First-principles data

BiIn4Te3 (I4/mmm) was studied in r2SCAN+rVV10, from the optical spectrum, where its Drude plasma frequency equals 6.05 eV. Within r2SCAN, from the optical spectrum, Li$_{63}$Al$_{8}$N$_{8}$ (P3m1, trigonal) is found to have a Drude plasma frequency of 4.98 eV. Within r2SCAN, from the optical spectrum, TaCrGe (P-62m) is found to have a Drude plasma frequency of 1.86 eV. Within r2SCAN, from the optical spectrum, FeW$_{2}$O$_{6}$ (Immm, orthorhombic) (wavelength: 633, thickness: 10) is found to have a Drude plasma frequency of 3.60 eV. UNiGe (Pnma, orthorhombic) was studied in r2SCAN, from the optical spectrum, where its Drude plasma frequency equals 0.90 eV. δ-NiIn (Pm$\bar{3}$m, cubic) was studied in r2SCAN, from the optical spectrum, where its Drude plasma frequency equals 6.98 eV.